Formula  Space group  Functional  Spin-only magnetisation [T]
C8H16HgMnN12S8  I-4  r²SCAN+SOC  0.10
Co2Fe7Y3  R-3m, #166  r²SCAN+SOC  1.13
GaRhMn  P63/mmc, #194  r²SCAN+SOC  1.06
Ga3CrV12  Pmmm, #47  r²SCAN+SOC  0.22
Fe4ZrB2  P42/mnm, #136  r²SCAN+SOC  1.29
KBeVTe3  P21/m  r²SCAN+SOC  0.14
Pd9NiFe2  P4/mmm, #123  r²SCAN+SOC  0.74
Ni9TiSc2  P4/mmm, #123  r²SCAN+SOC  0.08
Cr2IrAl2B2  Cmmm  r²SCAN+SOC  0.13
FeSrF6  P-1, #2  r²SCAN+SOC  0.46
Cu2Ni9Co  P4/mmm, #123  r²SCAN+SOC  0.69
CoCrSe3  Cmc21  r²SCAN+SOC  0.53
In3Fe2Hf3  P-62m, #189  r²SCAN+SOC  0.19
PdCo2Y3  P4/mmm, #123  r²SCAN+SOC  0.11
Pt6Ni5As  Immm, #71  r²SCAN+SOC  0.42
V2CrCsO7  P2/c, #13  r²SCAN+SOC  0.24
Ni14MnW  P4/mmm, #123  r²SCAN+SOC  0.74
Al3CoTi3Ge2  P-62m, #189  r²SCAN+SOC  0.17
C18H28MnN6O2S2  P-1, #2  r²SCAN+SOC  0.11
IrNi3  Pmm2, #25  r²SCAN+SOC  0.70
MnNbTe4  P2/m  r²SCAN+SOC  0.29
SnPtCoSc  F-43m, #216  r²SCAN+SOC  0.34
RhNiCoCr  Pmmm, #47  r²SCAN+SOC  0.06
InMnKF6  P-31c, #163  r²SCAN+SOC  0.38
cupric selenate  C2/c, #15  r²SCAN+SOC  0.14
NiFe4Ge2  R-3m, #166  r²SCAN+SOC  1.40
SnFe6Sc12  Im-3, #204  r²SCAN+SOC  0.24
ZrTi2Te4  C2/m  r²SCAN+SOC  0.10
Pt6Fe5V  Cmmm, #65  r²SCAN+SOC  1.08
Ni14MoTa  P4/mmm, #123  r²SCAN+SOC  0.27
Al2CuRh4Ni  P4/mmm, #123  r²SCAN+SOC  0.26
BaCuSe2O6  Pmn21, #31  r²SCAN+SOC  0.07